- Hf4Co2Ni2SiGe7 (Cm): DFT (PBEsol) unit cell volume 478.6 Å³, number of formula units Z 2
- ordered Ge0.25Si0.75O2 (Immm): DFT (PBE) cell volume V (48 atoms) 406.1 Å³, volume per atom 8.461 Å³
- InHgAsS3 (Cc): DFT (PBE) unit-cell volume (24 atoms) 637.4 Å³, volume per atom 26.56 Å³
- ordered GaSb0.5P0.5 (I-42d): HSE06+D3 cell volume V (16 atoms) 372.3 Å³, volume per atom 23.27 Å³
- La2W3O12 (Pbcn): HSE06 hybrid DFT unit cell volume 1634 Å³, number of atoms in the cell 68
- MgCdS2 (I-42d): r2SCAN meta-GGA cell volume 383.4 Å³, number of formula units Z 4
- Th3P4 (I-43d): r2SCAN+rVV10 volume of the conventional unit cell (Z = 4) 646.5 Å³
- PbMgSeTe (R3m): r2SCAN meta-GGA unit-cell volume (hexagonal axes) 333.0 Å³, number of atoms in the cell 12
- HfVZrCrN4 (Pmm2): r2SCAN+rVV10 conventional cell volume 84.02 Å³, number of atoms in the cell 8
- Na2Se2S (Cmc21): DFT (PBEsol) unit cell volume 460.7 Å³, number of atoms in the cell 20, volume per atom 23.03 Å³
- Hf2Se3S (Cm): PET-MAD-S 1.6+D3(BJ) (machine-learned potential) volume of the unit cell 294.5 Å³, number of formula units Z 2
- KSc(SO4)2 (C2/m): r2SCAN+rVV10 unit cell volume 343.2 Å³, number of formula units Z 2, volume per atom 14.30 Å³